Computed values

Within DFT (PBE), cubic gadolinium oxide is found to have a formation energy of -3.46 eV per atom. When Gd2O3 (Ia-3) is measured, the formation enthalpy is -433.9 kcal/mol (body-centred cubic, 298.15 K).

Within DFT (r2SCAN), Li2CuSbS4 [I-42m] is found to have a formation energy of -0.75 eV per atom.

Within DFT (r2SCAN), the strontium magnesium platinum germanide SrMg2Pt4Ge4 [I-42m] is found to have a formation energy of -0.71 eV per atom.

Within LAK, intermetallic MnGa2Al6 [P-62m] (remark: doubtful: it includes the strain energy of another functional's geometry) is found to have a formation energy of 0.08 eV per atom.

Within r²SCAN+rVV10, Ra3P2S8 [P-3m1] is found to have a formation energy of -1.48 eV per atom.

Within DFT (PBEsol), Pb2SnS2Te [P-3m1] is found to have a formation energy of -0.44 eV per atom.

Within DFT (PBEsol), Tl2HSBr [P21/m] is found to have a formation energy of -0.50 eV per atom.

Within DFT (PBEsol), the chromium tantalum niobium germanide CrTa4NbGe6 [P2/m] is found to have a formation energy of 0.07 eV per atom.

NbSiAs [P4/nmm] was studied in optB88-vdW, where its formation energy equals -0.51 eV per atom.

Within DFT (PBEsol), LaSeO3H [P21/m] is found to have a formation energy of -1.56 eV per atom.

the lanthanum indium selenide La3InSe2 [Immm] was studied in r²SCAN+rVV10, where its formation energy equals -1.69 eV per atom.

Within DFT (PBEsol), paratellurite (tellurium dioxide) is found to have a formation energy of -1.08 eV per atom. Experimentally, it has a formation enthalpy of -77.69 kcal/mol, or -1.123 eV/atom (298 K).